According to r2SCAN, CuNiMo in #187 has a cell volume V (3 atoms) of 36.90 Å³ and a volume per atom of 12.30 Å³.
At the PET-OMat-S (machine-learned potential) level, Bi4Al2Ga3Sb in #1 shows a cell volume V of 329.7 Å³ and a number of atoms in the cell of 10.
At the r2SCAN level, TiAu2 in I4/mmm shows a cell volume V (Z = 2) of 101.2 Å³.
According to LDA, hexagonal GaTe in P63/mmc has a cell volume V (Z = 4) of 234.6 Å³.
According to HSE06+D3, AlSeCl in #2 has a cell volume V (6 atoms) of 165.7 Å³.
According to PBEsol, CuAgLa2Sb4 in #115 has a cell volume V (Z = 1) of 204.9 Å³.
According to r2SCAN+U, Ti4HfMnO12 in #65 has a cell volume V of 382.0 Å³, a number of formula units Z of 2 and a volume per atom of 10.61 Å³.
According to PET-MAD-S 1.6 (machine-learned potential), ScPtZn in P-62m has a cell volume V of 154.6 Å³ and a number of formula units Z of 3.